SevenNet-l3i5 (machine-learned potential) gives AgCu2SbSe4 (I-42m) a unit cell volume (Z = 2) of 399.0 Å³ and a volume per atom of 24.94 Å³.
r2SCAN gives V6WAl (Amm2) a unit cell volume (Z = 2) of 220.2 Å³.
r2SCAN+rVV10 gives Pd3Sn2P2 (R-3m) a unit cell volume (hexagonal axes) of 381.4 Å³ and a number of formula units Z of 3.
r2SCAN+U predicts that Li4V7O12 (P21) has a unit cell volume (Z = 2) of 426.0 Å³.